Simulation summary

| Compound | Symmetry | Functional | Remark | Result |
|---|---|---|---|---|
| LiAlO2 (lithium aluminate) | Fd-3m | DFT-HSE06 | - | unit-cell volume 503.7 Å³; number of formula units Z 16 |
| CdGa2HfN4 | R3m | r2SCAN+rVV10 | - | unit cell volume (hexagonal axes) 297.8 Å³; number of atoms in the cell 24 |
| Cs2Tl2MnCl6 | C2/m | r2SCAN+U+rVV10 | - | volume of the conventional unit cell 734.1 Å³; number of formula units Z 2 |
| AuAlSe2O8 | C2/m | DFT-PBEsol | - | unit cell volume 359.7 Å³; number of atoms in the cell 24 |
| Ag2SrO2 | C2/c | DFT-r2SCAN | doubtful | unit cell volume (Z = 4) 333.6 Å³; volume per atom 16.68 Å³ |
| KCu3As2 | C2/m | r2SCAN+rVV10 | - | volume of the conventional unit cell 428.2 Å³; number of atoms in the cell 24 |
| CaCuN | P4/mmm | r2SCAN+rVV10 | - | cell volume (Z = 1) 45.39 Å³ |
| ScGaSb2 | R3m | r2SCAN+rVV10 | - | cell volume (hexagonal axes, 72 atoms) 1933 Å³ |
| PtAg2Sn4 | C2/m | PET-OMat-S (machine-learned potential) | - | unit cell volume 325.3 Å³; number of formula units Z 2 |
| Li3MgCo4O8 | P-1 | r2SCAN+U | - | unit cell volume (Z = 1) 137.9 Å³; volume per atom 8.620 Å³ |
| Ba2LaTaO6 | C2/m | MACE-MPA-0+D3(BJ) (machine-learned potential) | - | cell volume V (20 atoms) 326.3 Å³ |
| Ge3S5Te | P3m1 | rev-vdW-DF2 | - | cell volume (Z = 1) 188.4 Å³; volume per atom 20.94 Å³ |